* Heusler Ru$_2$MnGa: DFT (PBE) volume of the conventional unit cell 214.7 Å³, number of formula units Z 4
* SrCuGe (No. 109): r2SCAN meta-GGA conventional cell volume (12 atoms) 274.8 Å³